DFT results

Task: estimate the HSE06 hybrid DFT result for Ba3Fe2TiO9 (P6_3mc, hexagonal).
Answer: maximum magnitude of the atomic-sphere moment μ(Fe) 4.00 μB and maximum magnitude of the atomic-sphere moment μ(O) 0.11 μB

When SeO2 (P42/mbc) at ambient pressure is measured, the refractive index is 1.76 (at 589 nm).
Q: What does HSE06+BSE give for SeO2 (selenium(IV) oxide) (P2_12_12_1, orthorhombic) (P = 2 GPa)?
A: The binding energy E_b of the lowest-energy direct exciton is 0.925 eV, the excitation energy of the lowest-lying bright excitonic state is 4.183 eV and the refractive index at 589 nm including excitonic effects is 2.252.